1. Rb2HfBr5F (I4mm): hybrid DFT (HSE06) computed band gap 4.24 eV